Computed values

tetragonal barium iridium platinum germanide (BaIrPtGe$_2$) (I-4m2, No. 119) was studied in r²SCAN, where its volume of the unit cell equals 220.1 Å³ and its number of atoms in the cell equals 10.
monoclinic bismuth iridium oxide (Bi$_2$IrO$_5$) (C2/c, No. 15) was studied in r²SCAN+rVV10, where its volume of the unit cell equals 431.7 Å³ and its number of formula units Z equals 4.
Nb2Se3S (P3m1) was studied in optB86b-vdW, where its volume of the unit cell equals 128.9 Å³, its number of formula units Z equals 1 and its volume per atom equals 21.49 Å³.
hexagonal intermetallic HfZrNi$_2$Al$_2$ (P-62m, No. 189) was studied in PET-OMat-S (machine-learned potential), where its volume of the unit cell equals 284.8 Å³ and its number of formula units Z equals 3.
ilmenite-type ZnTiO3 (R-3) was studied in r²SCAN, where its volume of the unit cell (hexagonal axes, Z = 6) equals 309.0 Å³.
Within r²SCAN+rVV10, monoclinic cesium gallium tin sulfide (CsGaSnS$_4$) (P2$_1$/m, No. 11) is found to have a volume of the unit cell (14 atoms) of 406.0 Å³.
MgRhZn (Amm2) was studied in r²SCAN, where its volume of the unit cell equals 175.0 Å³ and its number of atoms in the cell equals 12.
Within PBE, orthorhombic neodymium chromium boride (Nd$_2$CrB$_4$) (Ibam, No. 72) is found to have a volume of the unit cell (28 atoms) of 478.5 Å³.
cubic intermetallic TaNbV$_4$ (F-43m, No. 216) was studied in r²SCAN, where its volume of the unit cell equals 360.0 Å³, its number of formula units Z equals 4 and its volume per atom equals 15.00 Å³.
monoclinic B$_2$AsN (Cm, No. 8) was studied in GFN1-xTB (tight binding), where its volume of the unit cell (24 atoms) equals 222.9 Å³.
tetragonal intermetallic Sc$_4$FeIn$_3$ (P4/mmm, No. 123) was studied in PET-OMat-S (machine-learned potential), where its volume of the unit cell (8 atoms) equals 165.2 Å³.
tetragonal Ba$_3$GaO$_4$F (I4/mcm, No. 140) was studied in r²SCAN, where its volume of the unit cell equals 613.2 Å³, its number of formula units Z equals 4 and its volume per atom equals 17.03 Å³.
SrFe2Si2 (I4/mmm) was studied in r²SCAN, where its volume of the unit cell (Z = 2) equals 177.7 Å³.
TaMo2Te6 (P-6m2) was studied in vdW-DF3-opt1, where its volume of the unit cell (9 atoms) equals 239.9 Å³.
tetragonal intermetallic WRuPtNi (I-4m2, No. 119) was studied in HSE06, where its volume of the unit cell equals 108.7 Å³ and its number of atoms in the cell equals 8.
trigonal Na$_3$Ca(BO$_3$)$_2$ (P-3m1, No. 164) was studied in r²SCAN, where its volume of the unit cell equals 153.7 Å³, its number of atoms in the cell equals 12 and its volume per atom equals 12.81 Å³.